sodium telluride (P4/nmm) by PBEsol -> volume of the conventional unit cell (6 atoms) 176.0 Å³, volume per atom 29.33 Å³
HfGa$_2$Al$_8$ (Immm) by r2SCAN -> volume of the conventional unit cell 383.5 Å³, number of formula units Z 2